{"formula": "Heusler Co2TiSn", "sg": "Fm-3m", "xc": "PBEsol", "total magnetic moment [μB per formula unit]": 1.99}
{"formula": "Li2Be(CN2)2", "sg": "Ccce, orthorhombic", "xc": "HSE06", "total magnetic moment [μB per formula unit]": 0.00}
{"formula": "Ru13Ir14", "sg": "Fm-3m, cubic", "xc": "r2SCAN", "total magnetic moment [μB per formula unit]": 0.00}
{"formula": "CaMg2P2", "sg": "P-3m1, trigonal", "xc": "r2SCANh", "total magnetic moment [μB per formula unit]": 0.00}
{"formula": "Sr4V2O7", "sg": "Cmce", "xc": "r2SCAN", "total magnetic moment [μB per formula unit]": 0.00}
{"formula": "Re2OsB6", "sg": "P63/mmc", "xc": "r2SCAN", "total magnetic moment [μB per formula unit]": 0.00}
{"formula": "SrPt3Au2", "sg": "P6/mmm", "xc": "r2SCAN", "total magnetic moment [μB per formula unit]": 0.00}
{"formula": "Tl2HfAs2O6", "sg": "R-3m, rhombohedral", "xc": "HSE06", "total magnetic moment [μB per formula unit]": 0.00}
{"formula": "Hf4HgF2", "sg": "P-3m1, trigonal", "xc": "r2SCAN+rVV10", "total magnetic moment [μB per formula unit]": 0.00}
{"formula": "Sr4Zn2Ge", "sg": "Pnma, orthorhombic", "xc": "r2SCAN", "total magnetic moment [μB per formula unit]": 0.00}
{"formula": "BiSb2Te3", "sg": "P-3m1", "xc": "rev-vdW-DF2", "total magnetic moment [μB per formula unit]": 0.00}
{"formula": "MnPt2Al", "sg": "Fm-3m, cubic", "xc": "PBE", "remark": "other calculations of this phase find no net moment", "total magnetic moment [μB per formula unit]": 4.21}
{"formula": "Sb8O8BrCl3F4", "sg": "Pm, monoclinic", "xc": "r2SCAN+rVV10", "total magnetic moment [μB per formula unit]": 0.00}
{"formula": "CrV2ZnN", "sg": "P4/mmm, tetragonal", "xc": "PBEsol", "remark": "doubtful", "total magnetic moment [μB per formula unit]": 0.34}
{"formula": "Ra2BiTaO6", "sg": "R-3, rhombohedral", "xc": "HSE06", "total magnetic moment [μB per formula unit]": 0.00}
{"formula": "TmMg3", "sg": "Pm-3m, cubic", "xc": "HSE06", "remark": "doubtful: the run may have ended in a false, metastable or unconverged electronic or spin state; other calculations of this phase find no net moment", "total magnetic moment [μB per formula unit]": 1.68}
{"formula": "SiS2", "sg": "R-3m, rhombohedral", "xc": "vdW-DF-cx", "total magnetic moment [μB per formula unit]": 0.00}
{"formula": "Nd2CuO4", "sg": "I4/mmm, tetragonal", "xc": "LDA (VWN)", "remark": "other calculations of this phase find no net moment", "total magnetic moment [μB per formula unit]": 5.61}
{"formula": "CaMnO3", "sg": "R-3c", "xc": "r2SCAN+U", "total magnetic moment [μB per formula unit]": 0.00}
{"formula": "ZrFeIrGa", "sg": "F-43m, cubic", "xc": "r2SCAN", "total magnetic moment [μB per formula unit]": 0.00}
{"formula": "Pb2VMo2Se10", "sg": "P-3m1, trigonal", "xc": "rVV10", "remark": "another spin order may be lower", "total magnetic moment [μB per formula unit]": 1.12}
{"formula": "BiScTeO6", "sg": "P-31c, trigonal", "xc": "r2SCAN", "total magnetic moment [μB per formula unit]": 0.00}
{"formula": "GaAl2V3O12", "sg": "P-1", "xc": "HSE06", "total magnetic moment [μB per formula unit]": 0.00}
{"formula": "YFeGe2O7", "sg": "C2/m", "xc": "r2SCAN+U", "total magnetic moment [μB per formula unit]": 0.00}